Computed values

- LuIrC (P2_13): DFT (PBE) conventional cell volume 177.6 Å³, number of formula units Z 4
- PbSnSSe (Pmm2): DFT (PBEsol) volume of the conventional unit cell (Z = 1) 106.2 Å³